Simulation summary

BiF4 (I41/amd) by r²SCAN => states at the Fermi level 0.12 per eV per atom
C10H10HgI2N4 (P-1, No. 2) by HSE => calculated band gap 2.4 eV
film of CaZn2P2(0001) on GaP(111)B by r2SCAN+rVV10 => work of separation 1.30 J/m², shortest distance across 2.25 Å, interface dipole 0.08 eV
Sc3SiTe2 (C2/m, No. 12) by r²SCAN => elastic constant (C11) 127 GPa, elastic constant (C12) 36.4 GPa, elastic constant (C13) 46.3 GPa, elastic constant (C22) 128 GPa, elastic constant (C23) 46.0 GPa, elastic constant (C33) 116 GPa
MoO2Br2 (Cc) by r2SCAN+rVV10 => field gradient Vzz (Mo) 7.49 ×10²¹ V/m², field gradient's asymmetry (Mo) 0.89, quadrupole coupling size (Mo) 3.98 MHz, highest NQR line (Mo) 1.07 MHz
YCr2Ge2 (I4/mmm), at 7.5 GPa by r2SCAN+rVV10 => density of states within about 0.2 eV of the Fermi level 0.392 states/eV per atom, largest spin moment on one atom 2.912 μB
LaCu2Sn2 (I4/mmm) by r²SCAN => interband ε2 (0.5 eV) 12, interband ε2 (0.75 eV) 24, interband ε2 (1 eV) 26, interband ε2 (1.25 eV) 22, interband ε2 (1.5 eV) 18, interband ε2 (2 eV) 16
Ca6P3O (Cmc2_1, No. 36) by r2SCAN+rVV10 => electrons per atom (filled shells, P 3p) 4.9, band centre from the Fermi level (filled shells, P 3p) -3.04 eV, electrons per atom (filled shells, O 2p) 5.4, band centre from the Fermi level (filled shells, O 2p) -4.95 eV